Q: What does DFT (r2SCAN) give for Sc₃Cu₄Si₄ [Immm]?
A: The unit cell volume (Z = 2) is 329.0 Å³.

Task: estimate the DFT (r2SCAN) result for Bi2Be2O5 [C2/c].
Answer: unit cell volume (Z = 4) 420.8 Å³

Task: estimate the DFT (PBEsol) result for BaAgSbO4 [P-42c].
Answer: unit cell volume 313.6 Å³ and number of formula units Z 2

Q: What does PET-OMat-S (machine-learned potential) give for In₄Ga₂N₅As [P3m1]?
A: The unit cell volume (12 atoms) is 195.3 Å³.

Q: What does MACE-MPA-0 (machine-learned potential) give for CoPt₂Ni [P4/mmm]?
A: The unit cell volume (4 atoms) is 54.09 Å³.

Task: estimate the DFT (r2SCAN) result for SrW5Ge3 [Pmma].
Answer: unit cell volume 1354 Å³ and number of atoms in the cell 72

Q: What does DFT (r2SCAN) give for Ba₄AgSn₃O₁₂ [Im3̄m]?
A: The unit cell volume (Z = 2) is 566.4 Å³ and the volume per atom is 14.16 Å³.

Q: What does DFT (r2SCAN) give for V₃Ge₅As [C2]?
A: The unit cell volume is 262.4 Å³, the number of formula units Z is 2 and the volume per atom is 14.58 Å³.

Task: estimate the DFT (PBEsol) result for In₂GaP₂Sb [I4̄m2].
Answer: unit cell volume (Z = 2) 314.9 Å³

Task: estimate the DFT (r2SCAN) result for ZrCu₄Si₂ [P4₂/mnm].
Answer: unit cell volume 187.9 Å³ and number of formula units Z 2

Q: What does optPBE-vdW give for AgCu4CoSn2 [Pmm2]?
A: The unit cell volume is 123.1 Å³ and the number of formula units Z is 1.

Q: What does DFT (PBEsol) give for CdHgZn₂S₄ [Cm]?
A: The unit cell volume is 351.3 Å³, the number of formula units Z is 2 and the volume per atom is 21.95 Å³.

Q: What does DFT (PBEsol) give for titanium dioxide(B) [C2/m]?
A: The unit cell volume (Z = 8) is 284.3 Å³.

Q: What does DFT (PBEsol) give for gallium fluoride [Pm3̄m]?
A: The unit cell volume is 53.98 Å³ and the number of formula units Z is 1.

Q: What does DFT (r2SCAN) give for V2GaC [P63/mmc]?
A: The unit cell volume is 94.16 Å³ and the number of atoms in the cell is 8.

Task: estimate the hybrid DFT (HSE06) result for CaNiC [P42/mmc].
Answer: unit cell volume 94.50 Å³ and number of atoms in the cell 6

Task: estimate the r²SCAN+rVV10 result for calcium [Im3̄m].
Answer: unit cell volume (2 atoms) 85.70 Å³

Q: What does DFT (r2SCAN) give for damiaoite (PtIn₂)?
A: The unit cell volume is 262.3 Å³, the number of atoms in the cell is 12 and the volume per atom is 21.86 Å³.

Q: What does DFT (r2SCAN) give for K₂AgCuF₆ [I4/mmm]?
A: The unit cell volume is 292.2 Å³ and the number of atoms in the cell is 20.

Task: estimate the optPBE-vdW result for Ag₂TlPBr₆ [R3̄].
Answer: unit cell volume (hexagonal axes, Z = 3) 957.2 Å³

Q: What does DFT (PBEsol) give for Ga₂PSb [C2/m]?
A: The unit cell volume (8 atoms) is 157.6 Å³.

Q: What does SevenNet-0 (machine-learned potential) give for ZnSiSb₂ [P3m1]?
A: The unit cell volume is 114.2 Å³ and the number of atoms in the cell is 4.

Q: What does MACE-MPA-0 (machine-learned potential) give for Zr₂NiP [P2₁/m]?
A: The unit cell volume (Z = 2) is 133.0 Å³.

Q: What does PBE+D3 give for CuCNSe [R3m]?
A: The unit cell volume (hexagonal axes, Z = 3) is 235.2 Å³.

Q: What does PET-MAD-S 1.6 (machine-learned potential) give for Sr4SnP [P4/mmm]?
A: The unit cell volume (Z = 1) is 221.5 Å³.

Q: What does r²SCAN+rVV10 give for Hg₃CdO₄ [R3̄m]?
A: The unit cell volume (hexagonal axes) is 399.6 Å³ and the number of formula units Z is 3.

Q: What does r²SCAN+U give for Fe3ScO6 [C2/c]?
A: The unit cell volume (Z = 8) is 905.6 Å³.

Q: What does DFT (r2SCAN) give for BaCaPd2O5 [Cmcm]?
A: The unit cell volume (36 atoms) is 513.7 Å³.

Task: estimate the BEEF-vdW result for YGa [Cmcm].
Answer: unit cell volume (8 atoms) 193.0 Å³

Task: estimate the DFT (r2SCAN) result for TiNiSi-type YbPdSb.
Answer: unit cell volume (Z = 4) 264.7 Å³

Task: estimate the DFT (PBEsol) result for HfZrCrN₃ [C2].
Answer: unit cell volume 128.8 Å³ and number of atoms in the cell 12

Q: What does PET-MAD-S 1.6+D3(BJ) (machine-learned potential) give for Na₄H₄ClF₇ [Cm]?
A: The unit cell volume is 376.4 Å³ and the number of atoms in the cell is 32.